First-principles data

Within PBEsol+DMFT, alpha-titanium (Ti) (P6₃/mmc, No. 194) (+0.5% biaxial strain in the (10-10) plane) is found to have an electronic specific heat coefficient of 2.617 mJ/(mol K²). Experimentally, unstrained Ti (P63/mmc) has a Sommerfeld coefficient of 3.34 mJ/(mol K²) (low-temperature calorimetry). Sc₂MnSi₃ (P6₃/mmc, No. 194) was studied in r2SCAN, where its energy above the ground-state hull equals 98 meV per atom, its cohesive energy per atom equals 4.81 eV/atom, its electronic DOS g(EF) equals 0.43 per eV per atom, its Sommerfeld constant without mass enhancement equals 6.06 mJ/(mol K²) and its volumetric mass density equals 4.20 g cm⁻³. RhPd₂Sb₄ (C2/m, No. 12) was studied in r2SCAN, where its energy above the ground-state hull equals 50 meV per atom, its cohesive energy per atom equals 3.81 eV/atom, its electronic DOS g(EF) equals 0.37 per eV per atom, its Sommerfeld constant without mass enhancement equals 6.02 mJ/(mol K²), its volumetric mass density equals 8.85 g cm⁻³ and its E_form (SOC) equals -0.406 eV/atom. Within PBEsol+DMFT, the (10-10) surface of Ti2NiAl3 (P63/mmc) (4.4 Å film) is found to have an electronic specific heat coefficient of 21.948 mJ/(mol K²).